{"formula": "Mo", "sg": "P6₃/mmc, No. 194", "xc": "LAK", "volume of the unit cell (2 atoms) [Å³]": 33.51, "volume per atom [Å³]": 16.75}